Computed values

FeNi3B2 (Fmm2)
functional: DFT-r2SCAN
formation energy from the elements: -0.23 eV/atom

UPtGe (Pnma)
functional: DFT-r2SCAN
formation energy from the elements: -0.86 eV/atom

Ti4NiCu (P4/mmm)
functional: DFT-HSE06
formation energy from the elements: -0.19 eV/atom

Rb2TlCu2Cl6 (P-1)
functional: r2SCAN+U+rVV10
formation energy from the elements: -1.33 eV/atom